DFT results

B2 CoFe [Pm-3m] was studied in PBEsol, where its unit cell volume equals 21.91 Å³, its number of atoms in the cell equals 2 and its volume per atom equals 10.95 Å³. GeSeTe [Pmmn, #59] was studied in r2SCAN+rVV10, where its unit cell volume (6 atoms) equals 173.2 Å³. Al₃As₂Sb [I4̄m2, #119] was studied in PBEsol, where its unit cell volume (Z = 2) equals 299.4 Å³. CsNa₂RbSe₂ [P4mm, #99] was studied in PBEsol, where its unit cell volume equals 190.2 Å³ and its number of atoms in the cell equals 6. Within PBEsol, InNaS₂ [R3m, #160] is found to have a unit cell volume (hexagonal axes) of 252.7 Å³, a number of atoms in the cell of 12 and a volume per atom of 21.06 Å³. Ba₂CsI₂P [P6̄m2, #187] was studied in SevenNet-l3i5 (machine-learned potential), where its unit cell volume (Z = 1) equals 276.3 Å³. NiSc₂Zn [P4/mmm, #123] was studied in r2SCAN, where its unit cell volume equals 68.04 Å³ and its number of formula units Z equals 1. Cu6AuSn [P4/mmm] was studied in r2SCAN, where its unit cell volume (Z = 1) equals 108.4 Å³. Within r2SCAN, Ge₃SiTe₅ [P3̄, #147] is found to have a unit cell volume of 1610 Å³, a number of atoms in the cell of 54 and a volume per atom of 29.81 Å³. Within PET-OMat-S (machine-learned potential), BAl2InN3P [Amm2] is found to have a unit cell volume (Z = 2) of 200.3 Å³. Within r2SCAN, Mg4AgCu [I422] is found to have a unit cell volume of 229.5 Å³ and a number of atoms in the cell of 12. Within r2SCAN, CsMnSe₃Y [Cmcm, #63] is found to have a unit cell volume of 747.6 Å³ and a number of formula units Z of 4.